Computed values

HSE gives C on P's site in MgBeSi2P4 (I-4) (remark: further charges may be stable) a (+1/0) donor level above the valence band of 0.09 eV, a (+1/0) donor level below the conduction band of 1.89 eV, a (0/-1) acceptor level above the valence band of 0.25 eV and a (0/-1) acceptor level below the conduction band of 1.72 eV.
r2SCAN with HSE06 band edges gives the Te$_{\mathrm{Zn}}$ defect in ordered ZnTe$_{0.125}$Se$_{0.875}$ (F$\bar{4}$3m) (reduced coordinates (0.62, 0.62, 0.62), position 16e) (remark: further charges may be stable) a (+2/+1) double donor level above the valence band of 0.21 eV, a (+2/+1) double donor level below the conduction band of 1.91 eV, a (+1/0) donor level above the valence band of 0.65 eV, a (+1/0) donor level below the conduction band of 1.47 eV, a (0/-1) acceptor level above the valence band of 1.79 eV and a (0/-1) acceptor level below the conduction band of 0.33 eV.